Computed values

r2SCAN run on Na₂PtC₂ (No. 164), at 600 K finished: phononic part of the thermal conductivity for heat flow along the crystallographic a axis = 1.0 W m⁻¹ K⁻¹, b-axis lattice thermal conductivity = 1.0 W m⁻¹ K⁻¹, κL,c = 10 W m⁻¹ K⁻¹
r²SCAN+rVV10 run on C₄H₄CdN₁₀ (No. 60), at 300 K finished: lattice component of thermal conductivity (κl) = 2.1 W m⁻¹ K⁻¹, lattice contribution to thermal conductivity in the isotopically pure limit = 2.2 W m⁻¹ K⁻¹, polycrystalline lattice thermal conductivity (100 nm grain size) = 1.8 W m⁻¹ K⁻¹, lattice thermal diffusivity (D_lat) = 1.2 mm²/s, volumetric heat capacity at constant volume = 1.76 MJ/(m³ K)
r2SCAN run on CeVO₄Cl (No. 12), at 300 K finished: lattice component of thermal conductivity (κl) = 2.8 W m⁻¹ K⁻¹, lattice contribution to thermal conductivity in the isotopically pure limit = 2.8 W m⁻¹ K⁻¹, polycrystalline lattice thermal conductivity (100 nm grain size) = 2.3 W m⁻¹ K⁻¹, lattice thermal diffusivity (D_lat) = 1.4 mm²/s, volumetric heat capacity at constant volume = 1.99 MJ/(m³ K), specific-heat-weighted anharmonic phonon linewidth in percent of frequency = 3.4
r²SCAN+U run on Li₆CoO₄ (No. 137), at 300 K finished: lattice component of thermal conductivity (κl) = 5.8 W m⁻¹ K⁻¹, lattice contribution to thermal conductivity in the isotopically pure limit = 5.9 W m⁻¹ K⁻¹, polycrystalline lattice thermal conductivity (100 nm grain size) = 4.4 W m⁻¹ K⁻¹, lattice thermal diffusivity (D_lat) = 1.7 mm²/s, volumetric heat capacity at constant volume = 3.37 MJ/(m³ K), specific-heat-weighted anharmonic phonon linewidth in percent of frequency = 2.7
r²SCAN+U run on CrHfNbO₆ (No. 102), at 600 K finished: lattice component of thermal conductivity (κl) = 4.1 W m⁻¹ K⁻¹, lattice contribution to thermal conductivity in the isotopically pure limit = 4.1 W m⁻¹ K⁻¹, polycrystalline lattice thermal conductivity (100 nm grain size) = 3.1 W m⁻¹ K⁻¹, lattice thermal diffusivity (D_lat) = 1.2 mm²/s, volumetric heat capacity at constant volume = 3.34 MJ/(m³ K), specific-heat-weighted anharmonic phonon linewidth in percent of frequency = 5.0
r²SCAN+rVV10 run on Ba₂ScAlTe₅ (No. 36), at 600 K finished: phononic part of the thermal conductivity for heat flow along the crystallographic a axis = 1.3 W m⁻¹ K⁻¹, b-axis lattice thermal conductivity = 0.37 W m⁻¹ K⁻¹, κL,c = 0.52 W m⁻¹ K⁻¹
r²SCAN+rVV10 run on BiIn₂GaS₆ (No. 11), at 300 K finished: phononic part of the thermal conductivity for heat flow along the crystallographic a axis = 1.3 W m⁻¹ K⁻¹, b-axis lattice thermal conductivity = 3.6 W m⁻¹ K⁻¹, κL,c = 1.4 W m⁻¹ K⁻¹
r²SCAN+rVV10 run on K₄Ru₂OCl₁₀ (No. 139), at 300 K finished: lattice component of thermal conductivity (κl) = 0.55 W m⁻¹ K⁻¹, lattice contribution to thermal conductivity in the isotopically pure limit = 0.56 W m⁻¹ K⁻¹, polycrystalline lattice thermal conductivity (100 nm grain size) = 0.49 W m⁻¹ K⁻¹, lattice thermal diffusivity (D_lat) = 0.36 mm²/s, volumetric heat capacity at constant volume = 1.54 MJ/(m³ K)
r²SCAN+rVV10 run on CaIn₂As₂ (No. 166), at 600 K finished: lattice component of thermal conductivity (κl) = 2.7 W m⁻¹ K⁻¹, lattice contribution to thermal conductivity in the isotopically pure limit = 2.7 W m⁻¹ K⁻¹, polycrystalline lattice thermal conductivity (100 nm grain size) = 2.0 W m⁻¹ K⁻¹, lattice thermal diffusivity (D_lat) = 1.7 mm²/s, volumetric heat capacity at constant volume = 1.55 MJ/(m³ K), specific-heat-weighted anharmonic phonon linewidth in percent of frequency = 3.1
r2SCAN run on IrPTe (No. 61), at 600 K finished: lattice component of thermal conductivity (κl) = 12 W m⁻¹ K⁻¹, lattice contribution to thermal conductivity in the isotopically pure limit = 12 W m⁻¹ K⁻¹, polycrystalline lattice thermal conductivity (100 nm grain size) = 7.1 W m⁻¹ K⁻¹, lattice thermal diffusivity (D_lat) = 5.5 mm²/s, volumetric heat capacity at constant volume = 2.13 MJ/(m³ K), specific-heat-weighted anharmonic phonon linewidth in percent of frequency = 0.49
r²SCAN+U run on AgNi₂TeO₆ (No. 1), at 300 K finished: lattice component of thermal conductivity (κl) = 5.5 W m⁻¹ K⁻¹, lattice contribution to thermal conductivity in the isotopically pure limit = 5.5 W m⁻¹ K⁻¹, polycrystalline lattice thermal conductivity (100 nm grain size) = 3.5 W m⁻¹ K⁻¹, lattice thermal diffusivity (D_lat) = 1.9 mm²/s, volumetric heat capacity at constant volume = 2.86 MJ/(m³ K), specific-heat-weighted anharmonic phonon linewidth in percent of frequency = 2.2
r2SCAN run on AgBS₂ (No. 161), at 300 K finished: lattice component of thermal conductivity (κl) = 0.46 W m⁻¹ K⁻¹, lattice contribution to thermal conductivity in the isotopically pure limit = 0.46 W m⁻¹ K⁻¹, polycrystalline lattice thermal conductivity (100 nm grain size) = 0.42 W m⁻¹ K⁻¹, lattice thermal diffusivity (D_lat) = 0.30 mm²/s, volumetric heat capacity at constant volume = 1.55 MJ/(m³ K)